{"compound": "TlCdICl2", "space_group": "Pnma", "method": "r2SCAN meta-GGA", "unit cell volume (Z = 4) [Å³]": 608.6, "volume per atom [Å³]": 30.43}
{"compound": "monoclinic Ag2 C3 Cu1 N3 S3", "space_group": "Cm, #8", "method": "r2SCAN-L", "unit cell volume (24 atoms) [Å³]": 497.5}
{"compound": "Heusler TiRu2Ga", "space_group": "Fm-3m", "method": "DFT (PBEsol)", "unit cell volume (16 atoms) [Å³]": 219.4, "volume per atom [Å³]": 13.71}
{"compound": "beta′-CuZn", "method": "DFT (PBEsol)", "unit cell volume (2 atoms) [Å³]": 24.45}